First-principles data

Q: What does r²SCAN give for TaRu3 in Pm-3m?
A: The total DOS at the Fermi energy calculated with SOC is 1.03 per eV per atom and the cohesive energy per atom with spin-orbit coupling (SOC) is 6.66 eV atom⁻¹.

Q: What does r²SCAN give for Ni₃SnSb₅ in No. 10?
A: The total DOS at the Fermi energy calculated with SOC is 0.36 per eV per atom.

Task: estimate the r²SCAN result for Y₆P₃TeS₂ in No. 12.
Answer: total DOS at the Fermi energy calculated with SOC 0.33 per eV per atom

Task: estimate the r2SCAN+U result for AcCoOsO₆ in No. 149.
Answer: total DOS at the Fermi energy calculated with SOC 0.07 per eV per atom

Q: What does r²SCAN give for ScPtCu in No. 63?
A: The total DOS at the Fermi energy calculated with SOC is 0.42 per eV per atom and the cohesive energy per atom with spin-orbit coupling (SOC) is 5.15 eV atom⁻¹.

Task: estimate the r²SCAN result for FeNi₄Pt₄ in No. 139.
Answer: total DOS at the Fermi energy calculated with SOC 0.72 per eV per atom and cohesive energy per atom with spin-orbit coupling (SOC) 4.95 eV atom⁻¹